Calculated properties

[r2SCAN] SrIr3Sn2 (P6/mmm, hexagonal), 119Sn Mössbauer effect: isomer shift (IS) at the Sn site relative to CaSnO3 or SnO2 = 1.44 mm/s, electric quadrupole splitting at the tin nucleus = 1.14 mm/s, Vzz at the Sn nucleus = -13.8 ×10²¹ V/m², Sn quadrupolar asymmetry parameter ηQ = 0.00
[HSE06] CeZnN2 (R-3m, rhombohedral): calculated band gap = 2.50 eV
[r2SCAN] CaYS2 (R-3m): shear modulus = 52.6 GPa, modulus of elasticity = 129 GPa, ν = 0.23, density = 3.67 g/cm³, bulk modulus B = 78.9 GPa, universal elastic anisotropy index = 0.77
[r2SCAN] orthorhombic BaSiO3: O rms displacement from equilibrium along a, ⟨u_a²⟩^(1/2), at 298 K = 0.101 Å, O rms displacement from equilibrium along b, ⟨u_b²⟩^(1/2), at 298 K = 0.122 Å, O c-axis RMS displacement at 298 K = 0.134 Å
[r2SCAN+rVV10 with HSE06 band edges] cubic GaAs (110) with a cubic Ca3SnO (110) overlayer: valence band offset (film relative to the substrate) = 1.18 eV, conduction band offset (film relative to the substrate) = 0.118 eV
[r2SCAN] Au2Ge2Bi (I4/mmm): hyperbolic window width = 0.00 eV, interband ε2 averaged over 800–2500 nm = 68
[r2SCAN] film of AlTl on a-Al2O3 (remark: a learned potential made the glass): Φm,vac (separated metal slab) = 3.96 eV, work of adhesion Wad for rigid separation = 0.837 J/m2
[r2SCAN] Er2OS2 (P2_1/c, monoclinic), at 300 K: median free path ℓ of the phonons that carry heat = 44 nm, median group velocity of heat-carrying phonons = 2.2 km/s, median τ of heat-carrying phonons = 17 ps
[r2SCAN+rVV10] MnSbSe2Br (Pnma, orthorhombic): total magnetic moment per atom = 0.00 μB per atom
[SCAN] VFe3 (Pm-3m, cubic) (remark: doubtful): D(E) averaged from about 0.2 eV below to about 0.2 eV above EF = 0.948 states/eV per atom, average Fermi velocity = 2.288 10⁵ m/s, spin polarization ratio near the Fermi energy = -93.27 %, highest spin moment of any atom = 2.324 Bohr magnetons
[LDA] SnCd2SSe2 (P3m1): minimum optical phonon frequency ω_min at the Γ point (imaginary modes negative) = 65.77 cm⁻¹
[r2SCAN shifted to the HSE06 gap] CsN3S2O4 (P2_1/c, monoclinic): 589 nm refractive index for polarization 20° off the c-axis = 1.64, b-axis refractive index at 589 nm = 1.91, refractive index at 589 nm in a direction 40° from the a axis = 1.99
[HSE12] W2Mn4GeSi (P4/mmm): compression modulus = 289 GPa
[r2SCAN] Sr2Ir2O7 (Fd-3m, cubic): bare plasma frequency ωpl = 2.20 eV, root-mean-square Fermi velocity = 2.11 ×10⁵ m/s, ρ0 × λ = 23.3 ×10⁻¹⁶ Ω m², degree of spin polarization of the current = -41 %
[r2SCAN] Sr2HFBr2 (P-4m2): directionally averaged hole effective mass (harmonic mean) = 1.414 m0
[r2SCAN] Rb2CaMgAs2 (P-4m2, tetragonal): minimum optical phonon frequency ω_min at the Γ point (imaginary modes negative) = 62.37 cm⁻¹, directionally averaged lattice thermal conductivity κL at 300 K = 1.485 W/m·K, basal-plane (⊥ c) lattice thermal conductivity at T = 300 K = 1.737 W/m·K, lattice contribution to the c-axis thermal conductivity at 300 K = 0.980 W/m·K, mean phonon thermal conductivity κph at 300 K, excluding phonon-isotope scattering = 1.496 W/m·K